Within DFT (PBEsol), Hf3Zr3FeBi2 (P-62m, no. 189) is found to have a unit cell volume (Z = 1) of 190.2 Å³ and a volume per atom of 21.13 Å³.
Within hybrid DFT (HSE06), Ca3SiO (C2221, no. 20) is found to have a unit cell volume of 840.8 Å³ and a number of formula units Z of 8.
Ca3MgBr2Cl6 (C2/m) was studied in r²SCAN+rVV10, where its unit cell volume equals 649.7 Å³, its number of formula units Z equals 2 and its volume per atom equals 27.07 Å³.
TaAs (P63/mmc, no. 194) was studied in DFT (PBEsol), where its unit cell volume equals 67.69 Å³ and its number of formula units Z equals 2.
Within DFT (r2SCAN), Pb2Sn2SeS3 (Fmm2, no. 42) is found to have a unit cell volume of 854.8 Å³, a number of atoms in the cell of 32 and a volume per atom of 26.71 Å³.
Within DFT (r2SCAN), La2O2ClI (P4mm, no. 99) is found to have a unit cell volume of 138.9 Å³, a number of formula units Z of 1 and a volume per atom of 23.15 Å³.
Within r²SCAN+rVV10, BiCuPtS3 (P212121) is found to have a unit cell volume of 476.6 Å³ and a number of formula units Z of 4.
Lu2ThWO8 (I-4) was studied in DFT (r2SCAN), where its unit cell volume (24 atoms) equals 311.5 Å³ and its volume per atom equals 12.98 Å³.
Within r²SCAN+SOC, Ti3GaAl2 (Cmmm, no. 65) is found to have a unit cell volume (Z = 2) of 189.9 Å³ and a volume per atom of 15.83 Å³.
AlSb (I-4m2, no. 119) was studied in DFT (PBE), where its unit cell volume (4 atoms) equals 94.26 Å³ and its volume per atom equals 23.56 Å³.
Within DFT (r2SCAN), Y4Ta2Ge3C3 (C2/c, no. 15) is found to have a unit cell volume (48 atoms) of 855.4 Å³.
Within DFT (r2SCAN), Ta4N (P2/m, no. 10) is found to have a unit cell volume of 77.20 Å³ and a number of atoms in the cell of 5.
VCo2AlO6 (R3) was studied in DFT (PBE) (remark: doubtful), where its unit cell volume (hexagonal axes) equals 277.9 Å³ and its number of formula units Z equals 3.
Within DFT (PBEsol), Sr2Cr3O5 (Cmmm, no. 65) is found to have a unit cell volume (Z = 2) of 270.2 Å³.
TiAl2Si2 (P-3m1, no. 164) was studied in r²SCAN-L, where its unit cell volume (5 atoms) equals 84.12 Å³.
CsInI4 (F222, no. 22) was studied in DFT (PBE), where its unit cell volume equals 10460 Å³, its number of formula units Z equals 12 and its volume per atom equals 145.2 Å³.
Within DFT (r2SCAN), Cu6Mg4TaAsO12 (C2/m, no. 12) is found to have a unit cell volume of 545.3 Å³ and a number of formula units Z of 2.
Within DFT (r2SCAN), TlAlCr2O8 (C2/m, no. 12) is found to have a unit cell volume of 358.8 Å³, a number of atoms in the cell of 24 and a volume per atom of 14.95 Å³.
BaAgGa3 (I4mm) was studied in MACE-MPA-0 (machine-learned potential), where its unit cell volume (10 atoms) equals 236.4 Å³ and its volume per atom equals 23.64 Å³.
Co4P4SeS3 (R3, no. 146) was studied in MACE-MPA-0+D3(BJ) (machine-learned potential), where its unit cell volume (hexagonal axes, 36 atoms) equals 483.9 Å³.
Ba2AgSbO6 (I4/m) was studied in DFT (r2SCAN), where its unit cell volume (Z = 2) equals 292.0 Å³.
Within DFT (PBEsol), CuInGa4O8 (F-43m, no. 216) is found to have a unit cell volume (Z = 4) of 609.5 Å³ and a volume per atom of 10.88 Å³.
TiGe (F-43m, no. 216) was studied in DFT (PBE), where its unit cell volume equals 199.5 Å³ and its number of formula units Z equals 4.
Within hybrid DFT (HSE06), In3GaP4O16 (C2, no. 5) is found to have a unit cell volume (48 atoms) of 451.4 Å³.